DFT results

Within DFT (PBEsol), Cr2Te in Cmcm, No. 63 (remark: doubtful) is found to have a net magnetic moment of 0.16 μB per formula unit.
CaAu2O4 in I41/a was studied in HSE06 hybrid DFT, where its net magnetic moment equals 0.00 μB per formula unit.
Gd2Zn2In in P4/mbm, No. 127 was studied in HSE12s (remark: another spin order may be lower), where its net magnetic moment equals 15.37 μB per formula unit.
Within r2SCAN meta-GGA, YRuO4 in P21/c, No. 14 is found to have a net magnetic moment of 0.00 μB per formula unit.
Ca2SiS4 in Pnma was studied in r²SCANh, where its net magnetic moment equals 0.00 μB per formula unit.
Within r2SCAN meta-GGA, KLaSe4 in P4/nbm is found to have a net magnetic moment of 0.00 μB per formula unit.
Lu2Ir2Si in Immm was studied in r²SCAN+rVV10, where its net magnetic moment equals 0.00 μB per formula unit.
VFe2 in I4/mmm was studied in BLYP (remark: doubtful), where its net magnetic moment equals 3.23 μB per formula unit.
BaIn2 in Imma, No. 74 was studied in r2SCAN meta-GGA, where its net magnetic moment equals 0.00 μB per formula unit.
BiMn2AsO6 in R3 was studied in DFT (PBE) (remark: another spin order may be lower), where its net magnetic moment equals 8.0 μB per formula unit.
Within r²SCAN+rVV10, LiSO3F in C2/m, No. 12 is found to have a net magnetic moment of 0.00 μB per formula unit.
Within r2SCAN meta-GGA, Sc2GaN3 in P3m1, No. 156 (remark: the magnetic order is undecided) is found to have a net magnetic moment of 0.03 μB per formula unit.
Within DFT-LDA, SrAgVTe3 in P21/m is found to have a net magnetic moment of 2.01 μB per formula unit.
aragonite-type NdBO3 was studied in DFT (PBE) (remark: 4f moments left out), where its net magnetic moment equals 0.00 μB per formula unit.
GeTe3 in Pmm2, No. 25 was studied in r²SCAN+rVV10, where its net magnetic moment equals 0.00 μB per formula unit.
Within DFT (PBE), Dy2YO4I in Cmcm, No. 63 (remark: 4f moments left out) is found to have a net magnetic moment of 0.00 μB per formula unit.
LaBi2O4Cl in C2/c, No. 15 was studied in DFT (PBE), where its net magnetic moment equals 0.00 μB per formula unit.
Within DFT (PBE), LaYRu4 in P-3m1, No. 164 is found to have a net magnetic moment of 0.00 μB per formula unit.
RbKNaCuF6 in F-43m, No. 216 was studied in HSE06 hybrid DFT (remark: another spin order may be lower), where its net magnetic moment equals 2.0 μB per formula unit.
Within LDA (VWN), EuLiTeF in P4/nmm, No. 129 (remark: another spin order may be lower) is found to have a net magnetic moment of 7.0 μB per formula unit.
Within r²SCAN+rVV10, K2RuOsO6 in R3, No. 146 is found to have a net magnetic moment of 0.00 μB per formula unit.
Zn2NpO2(PO4)2 in C2/m, No. 12 was studied in r²SCAN+U, where its net magnetic moment equals 1.00 μB per formula unit.
BiFeO3 in R3c, No. 161 was studied in revTPSS (remark: not the ground state), where its net magnetic moment equals 3.33 μB per formula unit.
CrPd3 in Pm-3m, No. 221 was studied in r²SCAN-L (remark: other calculations of this phase find no net moment), where its net magnetic moment equals 2.96 μB per formula unit.